Formula	Space group	System	experiment	Functional	Remark	Result
TiNb2Mo3	Cmmm	-	-	BEEF-vdW	-	ΔEf -0.10 eV/atom
Pnma Ir3Si4(100) on Pnma CaZrO3(010)	-	-	-	r2SCAN+rVV10	-	minimum atom–atom distance between film and substrate 1.68 Å; interfacial dipole 1.57 eV
C12H10CuIN6	P-1	-	-	r2SCAN+rVV10	-	Vzz(Cu) 4.36 ×10²¹ V/m²; (Vxx − Vyy)/Vzz at the Cu site 0.26; magnitude of CQ(Cu) 23.2 MHz; highest Cu NQR frequency 11.7 MHz; Vzz(I) 29.7 ×10²¹ V/m²; (Vxx − Vyy)/Vzz at the I site 0.47
YSc2	R-3m	-	-	r²SCAN	-	mean Y Bader volume 27.4 Å^3; mean Sc Bader volume 25.1 Å^3
Sr2HfZrAs4	P2/m	-	-	r²SCAN	-	plasma frequency ωp 1.63 eV; RMS Fermi velocity 4.93 ×10⁵ m/s; ρλ 94.9 ×10⁻¹⁶ Ω m²; ωp,min 1.41 eV; maximum plasma energy ħω_p 1.80 eV; resistivity × MFP along the best axis 79.7 ×10⁻¹⁶ Ω m²
AgI2	C2/m	-	-	r2SCAN+rVV10	-	net magnetic moment μ 0.00 μ_B/atom
PbZr3O2	C2/m	-	-	r2SCAN+rVV10	-	ΔEf -1.97 eV/atom
SrSbSe2F	P4/nmm	-	-	r2SCAN+rVV10	-	mean Sr Bader volume 17.1 Å^3; mean Sb Bader volume 23.6 Å^3; mean Se Bader volume 32.5 Å^3; mean F Bader volume 13.6 Å^3
PTaO4	Cm	-	-	SevenNet-l3i5 (machine-learned potential)	-	lowest optical phonon frequency at Γ (imaginary shown as negative) -503.2 1/cm
Li2LaTbO2Se2	P4mm	-	-	r²SCAN	-	mh* (ab plane) 0.63 m0; effective hole mass along the crystallographic c axis 1.6 m0
tetragonal YC2	-	uniaxial strain ∥ [110]: -1%	unstrained YC2 (CaC2 type (C11a), body-centred tetragonal, I4/mmm): band gap 0 eV (a metal, no gap)	HSE	-	theoretical E_gap 0.00 eV
Sr3SeS2	P-3m1	p-type conduction	-	HSE06 with spin–orbit coupling	-	Seebeck coefficient at room temperature and a carrier concentration of 1e+18 cm⁻³ 470 μV K⁻¹; Seebeck coefficient at room temperature and a carrier concentration of 1e+19 cm⁻³ 280 μV K⁻¹; Seebeck coefficient at room temperature and a carrier concentration of 1e+20 cm⁻³ 132 μV K⁻¹; Seebeck coefficient at room temperature and a carrier concentration of 1e+21 cm⁻³ 41 μV K⁻¹
C5H3Cl2HgI2N	C2/c	-	-	HSE	-	theoretical E_gap 3.14 eV
C12H24MnN6O8	P-1	-	-	r2SCAN+rVV10	-	site-averaged Mn spin moment (incl. induced contributions) 5 Bohr magnetons
La4Ni2Zn3	C2/m	-	-	r²SCAN	-	number of electrons in occupied 3d states per Zn atom 9.9; EF-referenced center of mass of the occupied Zn 3d partial DOS -7.20 eV
C12H36GaI3O6S6	R-3	-	-	r2SCAN+rVV10	-	mean Ga Bader volume 6.9 Å^3; mean H Bader volume 6.2 Å^3; mean C Bader volume 11.2 Å^3; mean O Bader volume 15.2 Å^3; mean S Bader volume 16.8 Å^3; mean I Bader volume 55.2 Å^3
P42/mnm V8N(100) on Im-3m W(100)	-	-	-	r2SCAN+rVV10	-	work of separation (WoS) 6.30 J/m^2; minimum atom–atom distance between film and substrate 2.49 Å
Co3Pa(BO3)4	C2	-	-	r2SCAN+U shifted to the HSE06 gap	-	long-wavelength index of refraction 2.09; ε∞ 4.38; index of refraction at 589 nm 2.36; long-wavelength refractive-index anisotropy 0.244; Δn at 589 nm 0.567; direct absorption edge (α = 1 μm⁻¹) 2.02 eV
Cu2MnTe2	F-43m	-	-	r²SCAN	-	Vzz(Mn) 2.26 ×10²¹ V/m²; (Vxx − Vyy)/Vzz at the Mn site 0.10; magnitude of CQ(Mn) 18.1 MHz; highest Mn NQR frequency 5.41 MHz
Ca2MgIr4Ga3	P-4m2	-	-	r²SCAN	-	width of the hyperbolic frequency range 0.00 eV; mean interband ε″ (800–2500 nm) 39
Sc2GaTe	Cmcm	-	-	r²SCAN	-	shear modulus G 43.2 GPa; elastic modulus (E) 107 GPa; Poisson coefficient 0.24; density 5.28 g cm⁻³; bulk modulus under hydrostatic loading 66.3 GPa; universal elastic anisotropy index 0.68
CuC4N2H4Cl2	C2/m	-	-	r2SCAN+rVV10	-	Vzz(Cu) -11.0 ×10²¹ V/m²; (Vxx − Vyy)/Vzz at the Cu site 0.15; magnitude of CQ(Cu) 58.6 MHz; highest Cu NQR frequency 29.4 MHz; Vzz(C) 3.22 ×10²¹ V/m²; (Vxx − Vyy)/Vzz at the C site 0.95
Sr3Sc2O6	I4/mmm	-	-	HSE	-	theoretical E_gap 4.04 eV
SrSn4(PO4)6	R-3	-	-	r²SCAN	-	pressure coefficient dω/dp of the highest optical phonon 5.3 cm-1/GPa; mode Grüneisen parameter of the highest-frequency phonon 0.28; minimum Grüneisen coefficient of vibrational modes with wavenumbers of at least 50 cm-1 -1.6; B0 65 GPa
InAl4As4Sb	R3m	-	-	LAK	doubtful: it includes the strain energy of another functional's geometry	ΔEf -0.45 eV/atom
Ti3Sn7O20	Cmmm	neutral vacancy on the O sublattice (VO), oxygen chemical potential at its upper limit	-	r²SCAN	-	E_form 4.37 eV
MgHgBeS3	Imm2	(001) plane strained biaxially by -4.5%, remaining dimensions unchanged	-	PET-OMAD-S (machine-learned potential)	without LO-TO splitting	highest optical phonon frequency at Γ 586 1/cm
K3Sc3NpTe8	R-3m	-	-	r2SCAN+rVV10	-	Vzz(K) -1.05 ×10²¹ V/m²; (Vxx − Vyy)/Vzz at the K site 0.50; magnitude of CQ(K) 1.53 MHz; highest K NQR frequency 0.797 MHz; Vzz(Sc) -0.39 ×10²¹ V/m²; (Vxx − Vyy)/Vzz at the Sc site 0.05
KPO3NH3	P21/c	p-type conduction	-	r2SCAN with spin–orbit coupling	The holes are so heavy that they may hop rather than move in bands, which the calculation assumes	maximum S²σ/τ at room temperature 2.2 ×10¹⁰ W/(m K² s); maximum S²σ/τ at 600 K 1.4 ×10¹⁰ W/(m K² s); maximum S²σ/τ at 900 K 1.0 ×10¹⁰ W/(m K² s)
FeB4	Pnnm	+3% uniaxial strain along [010], other dimensions held	-	WC	-	electronic DOS in a window of about ±0.2 eV centered on the Fermi energy 0.353 states/eV per atom
Be26PdSe27	F-43m	-	-	r²SCAN	-	volume 17.5 A^3/atom
SbP	C2/m	-	-	r2SCAN+rVV10	-	stacking period per layer in the parent crystal 5.48 Å; shortest distance between atoms in adjacent layers 3.69 Å